{"compound": "Cs5Nb2S4Cl9", "space_group": "#71", "method": "r2SCAN+rVV10", "√⟨u²⟩ per Cartesian component for Cs at 0 K [angstrom]": 0.050, "√⟨u²⟩ per Cartesian component for Nb at 0 K [angstrom]": 0.039, "√⟨u²⟩ per Cartesian component for S at 0 K [angstrom]": 0.056, "√⟨u²⟩ per Cartesian component for Cl at 0 K [angstrom]": 0.062}